First-principles data

## trigonal Ho2YbN2 (space group P-3m1, no. 164)
r2SCAN+D4 results
remark: 4f moments left out; the magnetic order is undecided
net moment per formula unit: 0.16 μB